When tetragonal Au$_{3}$CuPd$_{4}$ (I4/mmm) is calculated with r2SCAN, the density of states at the Fermi energy is 0.49 per eV per atom. When triclinic MnSb$_{2}$F$_{12}$ (P-1) is calculated with r2SCAN+U+rVV10, the magnitude of C$_{Q}$(Sb) is 62.7 MHz and the position of the highest-frequency peak in the antimony NQR spectrum is 18.6 MHz. We ran r2SCAN on jervisite (ScNaSi$_{2}$O$_{6}$) and found that its electron effective mass along the c axis is 2.9 m₀, its electron effective mass perpendicular to the bc plane is 11 m₀ and its electron effective mass along the b axis is 17 m₀. When β-KSiH$_{3}$ is calculated with r2SCAN, the mass per unit volume is 1.47 g/cm³, the energy relative to competing phases is 40 meV/atom and the cohesive energy is 2.69 eV atom⁻¹. When tetragonal Ni$_{4}$CaGeP$_{2}$ (P4/mmm) is calculated with PBEsol, the mean atomic volume is 13.5 Å³ per atom. We ran r2SCAN on orthorhombic PdMg$_{2}$Sr (Cmcm) and found that its vibrational contribution to the free energy at 50 K is 26 meV/atom, its vibrational contribution to the free energy at 100 K is 20 meV/atom, its vibrational contribution to the free energy at 200 K is -2 meV/atom, its vibrational contribution to the free energy at 298 K is -37 meV/atom, its vibrational contribution to the free energy at 600 K is -185 meV/atom and its vibrational contribution to the free energy at 1000 K is -441 meV/atom. We ran HSE06 on Mn6InGaC2 (Fm-3m) and found that its mean atomic volume is 14.7 Å³ per atom. When valence-band holes in trigonal Al$_{2}$CaGe$_{2}$O$_{8}$ (P-3) is calculated with HSE06+SOC (remark: The holes are so heavy that they may hop rather than move in bands, which the calculation assumes), the S at carrier concentration 1e+18 cm⁻³ and T = 900 K is 861 uV/K, the S at carrier concentration 1e+19 cm⁻³ and T = 900 K is 662 uV/K, the S at carrier concentration 1e+20 cm⁻³ and T = 900 K is 464 uV/K and the S at carrier concentration 1e+21 cm⁻³ and T = 900 K is 267 uV/K. We ran r2SCAN+D4 on the rhombohedral Zn$_{2}$Cd$_{2}$S$_{3}$Se(11-20) surface (R3m) (thickness t = 6.0 Å) and found that its surface energy γ is 0.57 J m-2. When tetragonal MgLaCa$_{14}$ (P4/mmm) is calculated with r2SCAN, the slope of ln(magnetic moment) vs. ln(volume) is 1.82 and the inverse volume compressibility is 18.3 GPa. We ran r2SCAN on monoclinic NbOICl$_{2}$ (C2) and found that its band gap E$_{g}$ neglecting spin-orbit coupling (r2SCAN) is 1.55 eV. When monoclinic LiSbTe$_{3}$O$_{12}$ (P2) is calculated with r2SCAN, the 5p orbital population per Te atom (occupied states) is 1.3, the normalized first moment of the occupied Te 5p projected density of states about the VBM is -5.44 eV, the 2p orbital population per O atom (occupied states) is 5.0 and the normalized first moment of the occupied O 2p projected density of states about the VBM is -2.35 eV. When $\mathrm{Mg_{Sc}}$ in triclinic ScAu$_{3}$O$_{6}$ (P-1) is calculated with r2SCAN with HSE06 band edges (remark: further charges may be stable), the charge-state transition level (0/1-) referenced to the VBM is 0.36 eV and the charge-state transition level (0/1-) under the CBM is 2.17 eV. We ran r2SCAN on tetragonal MoZr$_{4}$N$_{4}$ (I4/m) (+1.5% isotropic strain within the (001) plane) and found that its DOS near E$_{F}$ (about ±0.2 eV) is 0.245 states/eV per atom, its strain energy is 9.768 meV/atom and its average of the two in-plane principal stresses (tension taken as positive) is 8.040 GPa. We ran r2SCAN on MgPtGe (Pnma) and found that its density of states at the Fermi energy is 0.29 per eV per atom. We ran r2SCAN+rVV10 on rhombohedral Pu$_{3}$CeTl$_{4}$Se$_{8}$ (R-3m) and found that its net magnetization is 0.00 Bohr magnetons per atom.